Computed values

We ran r2SCAN on IrW₅Ta₆ (space group C2/m, monoclinic) and found that its enthalpy of formation is -0.24 eV/atom.

We ran r2SCAN+rVV10 on La₃SrSb₃ (space group P2₁3, cubic) and found that its V/N is 33.2 Å3/atom.

We ran r2SCAN on the carbon–nitrogen complex (C(O)–N(O)) in α-Al₂O₃ and found that its binding energy of the complex (C(O) (q = 0) + N(O) (q = 0) ⇌ (C(O)-N(O)) (q = 0), positive means attraction) is 1.99 eV.

When PaNiSr₂O₆ (space group C2/m, monoclinic) is calculated with r2SCAN+U shifted to the HSE06 gap, the theoretical absorption edge offset above E_g is 0.34 eV, the direct absorption edge (α = 10 μm⁻¹) is 3.00 eV, the α_dir(589 nm) is 1.3 per μm and the ideal solar cell efficiency for a 0.5 μm thick absorber with direct absorption only is 16.5 %.

When PuAgI₄ (space group P2/m, monoclinic) is calculated with r2SCAN+rVV10, the effective valence band density of states (300 K) is 4e+19 per cm³ and the ΔE to next VB (same spin) is 0.15 eV.

When V2Cr4C3N3 (space group P3m1) is calculated with PET-OMat-S (machine-learned potential), the Hill-averaged shear modulus G_H is 255.0 GPa, the Young's modulus (Voigt–Reuss–Hill average) is 616.2 GPa, the stiffness matrix element C11 is 659.4 GPa, the stiffness matrix element C12 is 159.6 GPa, the stiffness matrix element C13 is 170.1 GPa and the stiffness matrix element C33 is 877.9 GPa.

When amorphous Al₂O₃-MgO-SiO₂ (molar ratio 51.5:34.8:13.6) is calculated with r2SCAN+rVV10 (remark: a learned potential made the glass; this method failed its lab check; its conductivities tend to be low), the thermal conductivity at 100 K from Allen-Feldman theory is 0.573 W m⁻¹ K⁻¹, the thermal conductivity at 150 K from Allen-Feldman theory is 0.901 W m⁻¹ K⁻¹, the thermal conductivity at 200 K from Allen-Feldman theory is 1.15 W m⁻¹ K⁻¹, the thermal conductivity at 250 K from Allen-Feldman theory is 1.32 W m⁻¹ K⁻¹, the thermal conductivity at 400 K from Allen-Feldman theory is 1.61 W m⁻¹ K⁻¹ and the thermal conductivity at 500 K from Allen-Feldman theory is 1.70 W m⁻¹ K⁻¹.

When Co₂CrMo (space group P4/mmm, tetragonal) is calculated with r2SCAN, the fractional change in magnetic moment per fractional change in volume is 3.24 and the bulk modulus (K) is 166 GPa.

When Ni₂Ba₂RbF₉ (space group R3m, rhombohedral) is calculated with r2SCAN+U, the E above hull is 3 meV/atom and the density ρ is 5.32 g/cm³.

In the lab, TiBaO3 (P4mm) shows a band gap of 3.3 eV. We ran r2SCAN+D3(BJ) on tetragonal TiBaO₃ (space group P4mm, tetragonal) and found that its theoretical electronic band gap is 2.24 eV.

We ran r2SCAN with the gap of HSE06, with independent particles on anti-K2NiF4-type Ca₄As₂O and found that its maximum principal long-wavelength index of refraction is 2.62 and its single-oscillator energy E_0 is 4.4 eV.

We ran r2SCAN on CrTiSi (space group P6̄2m, hexagonal) and found that its minimum chromium–silicon bond distance d_min is 2.36 Å and its minimum titanium–silicon bond distance d_min is 2.60 Å.

When BaAg2SbAs (space group P4/nmm) is calculated with r2SCAN+rVV10, the Fermi-level DOS projected onto Ba 5d orbitals (per eV per Ba atom) is 0.21, the Fermi-level DOS projected onto Ag 4d orbitals (per eV per Ag atom) is 0.14, the Fermi-level DOS projected onto Sb 5s orbitals (per eV per Sb atom) is 0.011, the Fermi-level DOS projected onto Sb 5p orbitals (per eV per Sb atom) is 0.78, the Fermi-level DOS projected onto As 4s orbitals (per eV per As atom) is 0.037 and the Fermi-level DOS projected onto As 4p orbitals (per eV per As atom) is 0.63.

We ran r2SCAN+rVV10 on C8H20ClLiO8 (space group C2/c) and found that its E above hull is 428 meV/atom, its crystal binding energy relative to isolated atoms is 3.93 eV/atom and its density ρ is 1.49 g/cm³.

When Pt₅ScSi (space group P4/mmm, tetragonal) is calculated with r2SCAN, the unscreened plasma frequency is 4.5 eV, the square root of the mean-square Fermi velocity is 0.62 ×10⁶ m/s, the total density of states at E_F (spin up + spin down) is 0.31 per eV per atom, the EPC constant λ is 0.17, the transport EPC parameter is 0.18 and the phonon energy at 50% of the integrated transport EPC strength λ_tr is 13 meV.

When GaIr₂Ni₅Si₂ (space group P4/mbm, tetragonal) is calculated with r2SCAN, the magnetic polarization J is 0.078 T and the spin polarization at E_F is -36 %.